tetragonal Al1 Ge2 Pt7 (space group No. 139) | BEEF-vdW | cell volume V (20 atoms) 330.1 Å³
hexagonal C2 Cr1 Ta1 Ti2 (space group No. 194) | PET-OMat-S (machine-learned potential) | cell volume V 149.4 Å³ | number of atoms in the cell 12
1T-NbTe2 (space group No. 164) | optB88-vdW | cell volume V (3 atoms) 84.91 Å³
orthorhombic Al1 B2 Cr3 (space group No. 25) | r²SCAN | cell volume V 122.0 Å³ | number of formula units Z 2 | volume per atom 10.17 Å³
tetragonal Ac1 Cl1 O1 (space group No. 129) | r²SCAN | cell volume V (6 atoms) 129.4 Å³
double perovskite Sr2NiTeO6 (space group No. 12) | r2SCAN+U | cell volume V 248.4 Å³ | number of atoms in the cell 20 | volume per atom 12.42 Å³
In3Se4 (space group R-3m) | r²SCAN | cell volume V (hexagonal axes, 21 atoms) 548.3 Å³
NbMoPt4 (space group Pmmm) | GGA-PBEsol | cell volume V (6 atoms) 91.19 Å³
tetragonal Ge3 Pt1 Sr1 (space group No. 107) | rev-vdW-DF2 | cell volume V (10 atoms) 215.2 Å³ | volume per atom 21.52 Å³
cubic Co1 In4 (space group No. 221) | mBEEF | cell volume V (Z = 1) 120.7 Å³
orthorhombic Ga1 Ni2 Sb1 (space group No. 31) | GGA-PBE | cell volume V 126.4 Å³ | number of atoms in the cell 8 | volume per atom 15.80 Å³
rhombohedral Al (space group No. 166) | GGA-PBEsol | cell volume V (hexagonal axes, 36 atoms) 837.1 Å³
tetragonal Ga2 Zr3 (space group No. 127) | GGA-PBE | cell volume V (Z = 2) 200.7 Å³
orthorhombic As2 Ga2 P1 Sb1 (space group No. 44) | GGA-PBE | cell volume V 316.5 Å³ | number of formula units Z 2
trigonal S4 Ta1 W1 (space group No. 164) | PBE+D3(BJ) | cell volume V (Z = 2) 217.2 Å³ | volume per atom 18.10 Å³
rhombohedral O3 Sc1 Y1 (space group No. 167) | MACE-MPA-0 (machine-learned potential) | cell volume V (hexagonal axes) 383.1 Å³ | number of atoms in the cell 30 | volume per atom 12.77 Å³